DFT (PBEsol) predicts that Ta3W2Mo (P4/mmm) has a cell volume V (6 atoms) of 98.64 Å³ and a volume per atom of 16.44 Å³.

DFT-LDA gives copper(II) oxide (P42/mmc) a unit cell volume (4 atoms) of 41.99 Å³.

OFR2 predicts that L12 Ni3Sn has a unit cell volume (Z = 1) of 49.75 Å³.

DFT (PBEsol) gives HfNi4Sn (F-43m) a cell volume V of 315.7 Å³ and a number of atoms in the cell of 24.

SevenNet-l3i5+D3(BJ) (machine-learned potential) gives MgCd4Te5 (R3m) a cell volume V (hexagonal axes) of 1032 Å³ and a number of formula units Z of 3.

PET-OMat-S (machine-learned potential) gives Hf6CoNi3Si6 (Cm) a volume of the conventional unit cell of 487.8 Å³ and a number of atoms in the cell of 32.

r2SCAN meta-GGA gives LiBiHf2O6 (P4/mmm) a unit-cell volume (10 atoms) of 135.4 Å³.

revPBE+D3 predicts that lillianite (Pb3Bi2S6) has a cell volume (Z = 4) of 1109 Å³.

r2SCAN+rVV10 predicts that Cs5TcO4F2 (Amm2) has a unit cell volume (24 atoms) of 606.5 Å³.

r2SCAN meta-GGA predicts that Ba2ScAl3O8 (P3) has a conventional cell volume of 220.6 Å³ and a number of atoms in the cell of 14.

r2SCAN meta-GGA predicts that MgTiIrAl (F-43m) has a cell volume V (16 atoms) of 240.0 Å³.

BEEF-vdW predicts that NaGaSi2O6 (Pbca) has a volume of the unit cell (80 atoms) of 871.2 Å³.